We ran r²SCAN+rVV10 on Tl3IrCl6 in P21/c and found that its E_f is -1.03 eV per atom.

We ran r²SCAN+rVV10 on Ba3BiSb in P21/c and found that its principal EFG component Vzz at the Bi site is -10.3 ×10²¹ V/m², its EFG asymmetry parameter η at the Bi site is 0.58, its magnitude of e²qQ/h at the Bi site is 105 MHz, its highest Bi NQR frequency is 17.0 MHz, its principal EFG component Vzz at the Sb site is 7.38 ×10²¹ V/m² and its EFG asymmetry parameter η at the Sb site is 0.36.

We ran PET-OMat-S (machine-learned potential) on TaNi6Zn in P-6m2 and found that its bulk modulus is 195 GPa.

When HfPdAu in C2/m is calculated with r²SCAN, the density of states at the Fermi energy is 0.31 per eV per atom.